Calculated properties

* In2Au2Mg2Ca (No. 166): r2SCAN unscreened plasma energy of the conduction electrons 5.64 eV, lowest principal unscreened plasma frequency 5.25 eV, lowest volume plasmon energy E_p 10.50 eV, −ε_1/ε_2 at 633 nm 0.82, solar absorptivity of the opaque material 33 %, visible transmittance T_vis at a film thickness of 10 nm 43 %
* Sc4GeTeSe2 (No. 10): r2SCAN unscreened plasma energy of the conduction electrons 3.60 eV, lowest principal unscreened plasma frequency 2.83 eV, lowest volume plasmon energy E_p 17.52 eV, solar absorptivity of the opaque material 59 %, visible transmittance T_vis at a film thickness of 10 nm 42 %, hyperbolic bandwidth 0.17 eV